First-principles data

HSE06 gives a Se monovacancy in Ag$_2$In$_2$TeSe$_3$ (C2, monoclinic) (Wyckoff 2b, (x, y, z) = (0, 0.76, 0.5)) (remark: further charges may be stable) a (0/2+) thermodynamic transition level above the valence band edge of 0.30 eV and a (0/2+) thermodynamic transition level below the conduction band edge of 0.63 eV.